Bi2GeTe4 [R-3m] | r2SCAN+rVV10 | constant-volume heat capacity at 50 K 109.2 J/(mol K) | constant-volume heat capacity at 100 K 152.6 J/(mol K) | constant-volume heat capacity at 200 K 168.7 J/(mol K) | constant-volume heat capacity at 298 K 172.2 J/(mol K) | constant-volume heat capacity at 600 K 173.6 J/(mol K) | constant-volume heat capacity at 1000 K 174.3 J/(mol K)
SnMnCu2Te4 [I-42m] | r2SCAN+rVV10 | constant-volume heat capacity at 50 K 88.8 J/(mol K) | constant-volume heat capacity at 100 K 151.2 J/(mol K) | constant-volume heat capacity at 200 K 184.8 J/(mol K) | constant-volume heat capacity at 298 K 192.8 J/(mol K) | constant-volume heat capacity at 600 K 197.6 J/(mol K) | constant-volume heat capacity at 1000 K 199.2 J/(mol K)
BaSrMgSi2O7 [P21] | DFT-r2SCAN | constant-volume heat capacity at 50 K 40 J/(mol K) | constant-volume heat capacity at 100 K 95 J/(mol K) | constant-volume heat capacity at 200 K 168 J/(mol K) | constant-volume heat capacity at 298 K 211 J/(mol K) | constant-volume heat capacity at 600 K 268 J/(mol K) | constant-volume heat capacity at 1000 K 287 J/(mol K)
Ag3LaS3 [R-3] | DFT-r2SCAN | constant-volume heat capacity at 50 K 78.4 J/(mol K) | constant-volume heat capacity at 100 K 125.3 J/(mol K) | constant-volume heat capacity at 200 K 157.5 J/(mol K) | constant-volume heat capacity at 298 K 166.6 J/(mol K) | constant-volume heat capacity at 600 K 172.2 J/(mol K) | constant-volume heat capacity at 1000 K 173.6 J/(mol K)
AgScGe [P-62m] | DFT-r2SCAN | constant-volume heat capacity at 50 K 22.5 J/(mol K) | constant-volume heat capacity at 100 K 49.8 J/(mol K) | constant-volume heat capacity at 200 K 66.9 J/(mol K) | constant-volume heat capacity at 298 K 71.1 J/(mol K) | constant-volume heat capacity at 600 K 73.8 J/(mol K) | constant-volume heat capacity at 1000 K 74.4 J/(mol K)
γ-CuBr [F-43m] | DFT-r2SCAN | constant-volume heat capacity at 50 K 24.8 J/(mol K) | constant-volume heat capacity at 100 K 39.6 J/(mol K) | constant-volume heat capacity at 200 K 46.8 J/(mol K) | constant-volume heat capacity at 298 K 48.4 J/(mol K) | constant-volume heat capacity at 600 K 49.6 J/(mol K) | constant-volume heat capacity at 1000 K 49.8 J/(mol K) [lab value: heat capacity = 54.6 J/(mol K) (300 K)]
Cr3Mg2YS8 [R-3m] | DFT-r2SCAN | constant-volume heat capacity at 50 K 48 J/(mol K) | constant-volume heat capacity at 100 K 151 J/(mol K) | constant-volume heat capacity at 200 K 269 J/(mol K) | constant-volume heat capacity at 298 K 309 J/(mol K) | constant-volume heat capacity at 600 K 339 J/(mol K) | constant-volume heat capacity at 1000 K 346 J/(mol K)
SrBi2O6Te [R3] | DFT-r2SCAN | constant-volume heat capacity at 50 K 63 J/(mol K) | constant-volume heat capacity at 100 K 123 J/(mol K) | constant-volume heat capacity at 200 K 185 J/(mol K) | constant-volume heat capacity at 298 K 212 J/(mol K) | constant-volume heat capacity at 600 K 238 J/(mol K) | constant-volume heat capacity at 1000 K 245 J/(mol K)
IrKCs2O6 [Fm-3m] | DFT-r2SCAN | constant-volume heat capacity at 50 K 78 J/(mol K) | constant-volume heat capacity at 100 K 125 J/(mol K) | constant-volume heat capacity at 200 K 174 J/(mol K) | constant-volume heat capacity at 298 K 203 J/(mol K) | constant-volume heat capacity at 600 K 234 J/(mol K) | constant-volume heat capacity at 1000 K 244 J/(mol K)
TaSb3S8 [R-3m] | r2SCAN+rVV10 | constant-volume heat capacity at 50 K 80 J/(mol K) | constant-volume heat capacity at 100 K 173 J/(mol K) | constant-volume heat capacity at 200 K 253 J/(mol K) | constant-volume heat capacity at 298 K 277 J/(mol K) | constant-volume heat capacity at 600 K 294 J/(mol K) | constant-volume heat capacity at 1000 K 298 J/(mol K)
yttrium(III) telluride (Y2Te3) [Fddd] | r2SCAN+rVV10 | constant-volume heat capacity at 50 K 59.5 J/(mol K) | constant-volume heat capacity at 100 K 99.0 J/(mol K) | constant-volume heat capacity at 200 K 117.5 J/(mol K) | constant-volume heat capacity at 298 K 121.5 J/(mol K) | constant-volume heat capacity at 600 K 124.0 J/(mol K) | constant-volume heat capacity at 1000 K 124.5 J/(mol K)
CaMg5P4 [P-3m1] | DFT-r2SCAN | constant-volume heat capacity at 50 K 35 J/(mol K) | constant-volume heat capacity at 100 K 113 J/(mol K) | constant-volume heat capacity at 200 K 195 J/(mol K) | constant-volume heat capacity at 298 K 222 J/(mol K) | constant-volume heat capacity at 600 K 242 J/(mol K) | constant-volume heat capacity at 1000 K 247 J/(mol K)